First-principles data

When Ga4SnBi (F-43m, cubic) is calculated with r2SCAN, the E above hull is 250 meV per atom, the cohesion energy is 2.58 eV/atom, the total density of states (TDOS) at EF is 0.45 per eV per atom, the γ_band is 6.30 mJ/(mol K²), the ρ_calc is 7.63 g/cm3 and the SOC-corrected formation energy is 0.246 eV/atom. When AgCdSb (F-43m) is calculated with r2SCAN+rVV10, the E above hull is 70 meV per atom, the cohesion energy is 2.42 eV/atom, the total density of states (TDOS) at EF is 0.28 per eV per atom, the γ_band is 2.01 mJ/(mol K²), the ρ_calc is 7.98 g/cm3 and the SOC-corrected formation energy is 0.007 eV/atom. When MoPt2Ge3 (Pmc2_1, orthorhombic) is calculated with r2SCAN, the E above hull is 0.0 meV per atom, the cohesion energy is 5.15 eV/atom, the total density of states (TDOS) at EF is 0.21 per eV per atom, the γ_band is 3.06 mJ/(mol K²), the ρ_calc is 12.23 g/cm3 and the SOC-corrected formation energy is -0.360 eV/atom. When V4Ru3Pt2 (C2/m) is calculated with r2SCAN, the E above hull is 137 meV per atom, the cohesion energy is 5.77 eV/atom, the total density of states (TDOS) at EF is 0.74 per eV per atom, the γ_band is 15.75 mJ/(mol K²), the ρ_calc is 11.95 g/cm3 and the SOC-corrected formation energy is -0.331 eV/atom. We ran r2SCAN on Ho2Mo2C3 (C2/m, monoclinic) and found that its E above hull is 0.0 meV per atom, its total density of states (TDOS) at EF is 0.22 per eV per atom, its γ_band is 3.57 mJ/(mol K²) and its ρ_calc is 9.07 g/cm3. When Mg6PdSb2 (P-62m, hexagonal) is calculated with r2SCAN, the E above hull is 44 meV per atom, the cohesion energy is 2.59 eV/atom, the total density of states (TDOS) at EF is 0.44 per eV per atom, the γ_band is 9.36 mJ/(mol K²), the ρ_calc is 4.17 g/cm3 and the SOC-corrected formation energy is -0.429 eV/atom. When NiSn4 (Ccce, orthorhombic) is calculated with r2SCAN, the E above hull is 83 meV per atom, the cohesion energy is 3.54 eV/atom, the total density of states (TDOS) at EF is 0.44 per eV per atom, the γ_band is 5.20 mJ/(mol K²), the ρ_calc is 7.76 g/cm3 and the SOC-corrected formation energy is 0.003 eV/atom. We ran r2SCAN on V4Rh3Pt2 (C2/m) and found that its E above hull is 57 meV per atom, its cohesion energy is 5.64 eV/atom, its total density of states (TDOS) at EF is 0.78 per eV per atom, its γ_band is 16.47 mJ/(mol K²), its ρ_calc is 11.97 g/cm3 and its SOC-corrected formation energy is -0.485 eV/atom. When Ba5LaO6 (C2/m, monoclinic) is calculated with r2SCAN, the E above hull is 8 meV per atom, the cohesion energy is 5.43 eV/atom, the total density of states (TDOS) at EF is 0.18 per eV per atom, the γ_band is 5.2 mJ/(mol K²) and the ρ_calc is 6.25 g/cm3. When Y2IrAl3 (P6_3/mmc, hexagonal) is calculated with r2SCAN, the E above hull is 0.0 meV per atom, the cohesion energy is 5.19 eV/atom, the total density of states (TDOS) at EF is 0.32 per eV per atom, the γ_band is 4.56 mJ/(mol K²), the ρ_calc is 6.54 g/cm3 and the SOC-corrected formation energy is -0.831 eV/atom. We ran r2SCAN on NiPt6Si2 (C2/m, monoclinic) and found that its E above hull is 95 meV per atom, its cohesion energy is 5.81 eV/atom, its total density of states (TDOS) at EF is 0.46 per eV per atom, its γ_band is 9.72 mJ/(mol K²), its ρ_calc is 16.66 g/cm3 and its SOC-corrected formation energy is -0.440 eV/atom. When Zr6Pd5Au (C2/m) is calculated with r2SCAN, the E above hull is 75 meV per atom, the cohesion energy is 5.43 eV/atom, the total density of states (TDOS) at EF is 0.87 per eV per atom, the γ_band is 24.6 mJ/(mol K²), the ρ_calc is 9.56 g/cm3 and the SOC-corrected formation energy is -0.599 eV/atom. When YMgCo2Ge2 (P-3m1) is calculated with r2SCAN, the E above hull is 75 meV per atom, the cohesion energy is 4.26 eV/atom, the total density of states (TDOS) at EF is 0.49 per eV per atom, the γ_band is 6.96 mJ/(mol K²) and the ρ_calc is 6.42 g/cm3. We ran r2SCAN on YCo6Zn6 (Immm, orthorhombic) and found that its E above hull is 22 meV per atom, its cohesion energy is 3.33 eV/atom, its total density of states (TDOS) at EF is 0.30 per eV per atom, its γ_band is 9.2 mJ/(mol K²) and its ρ_calc is 7.89 g/cm3. When Pr6Fe13Zn (I4/mcm, tetragonal) is calculated with r2SCAN, the E above hull is 38 meV per atom, the total density of states (TDOS) at EF is 0.89 per eV per atom, the γ_band is 41.8 mJ/(mol K²), the ρ_calc is 7.09 g/cm3 and the net magnetic moment excluding 4f moments is 0.00 μB per formula unit. When Ir2TiSn (I4/mmm, tetragonal) is calculated with r2SCAN, the E above hull is 37 meV per atom, the cohesion energy is 6.20 eV/atom, the total density of states (TDOS) at EF is 0.15 per eV per atom, the γ_band is 1.36 mJ/(mol K²), the ρ_calc is 14.55 g/cm3 and the SOC-corrected formation energy is -0.626 eV/atom. When SrCoIn4 (Cmcm, orthorhombic) is calculated with r2SCAN, the E above hull is 91 meV per atom, the cohesion energy is 2.93 eV/atom, the total density of states (TDOS) at EF is 0.45 per eV per atom, the γ_band is 6.30 mJ/(mol K²) and the ρ_calc is 6.98 g/cm3. When ZrNi9Zn2 (P4/mmm, tetragonal) is calculated with r2SCAN, the E above hull is 35 meV per atom, the cohesion energy is 4.42 eV/atom, the total density of states (TDOS) at EF is 0.60 per eV per atom, the γ_band is 17.0 mJ/(mol K²) and the ρ_calc is 8.93 g/cm3. When LaHg2 (P6/mmm) is calculated with r2SCAN, the E above hull is 0.0 meV per atom, the cohesion energy is 2.20 eV/atom, the total density of states (TDOS) at EF is 0.70 per eV per atom, the γ_band is 4.92 mJ/(mol K²), the ρ_calc is 11.26 g/cm3 and the SOC-corrected formation energy is -0.660 eV/atom. We ran r2SCAN on Sc5CSe4 (I4/m, tetragonal) and found that its E above hull is 30 meV per atom, its cohesion energy is 5.43 eV/atom, its total density of states (TDOS) at EF is 0.45 per eV per atom, its γ_band is 10.6 mJ/(mol K²) and its ρ_calc is 4.81 g/cm3. When BaIrZnIn (R3m, rhombohedral) is calculated with r2SCAN, the E above hull is 112 meV per atom, the cohesion energy is 3.62 eV/atom, the total density of states (TDOS) at EF is 0.69 per eV per atom, the γ_band is 6.52 mJ/(mol K²), the ρ_calc is 8.09 g/cm3 and the SOC-corrected formation energy is -0.350 eV/atom. When Ba2Pd4BiAs3 (P-4m2, tetragonal) is calculated with r2SCAN, the E above hull is 46 meV per atom, the cohesion energy is 3.90 eV/atom, the total density of states (TDOS) at EF is 0.53 per eV per atom, the γ_band is 12.5 mJ/(mol K²), the ρ_calc is 8.42 g/cm3 and the SOC-corrected formation energy is -0.759 eV/atom. When LaFe2Si (R-3m, rhombohedral) is calculated with r2SCAN, the E above hull is 155 meV per atom, the cohesion energy is 4.73 eV/atom, the total density of states (TDOS) at EF is 0.45 per eV per atom, the γ_band is 4.24 mJ/(mol K²) and the ρ_calc is 6.13 g/cm3. When HfFeGa2 (Pnma, orthorhombic) is calculated with r2SCAN, the E above hull is 3 meV per atom, the cohesion energy is 4.58 eV/atom, the total density of states (TDOS) at EF is 0.45 per eV per atom, the γ_band is 4.24 mJ/(mol K²), the ρ_calc is 10.09 g/cm3 and the SOC-corrected formation energy is -0.404 eV/atom.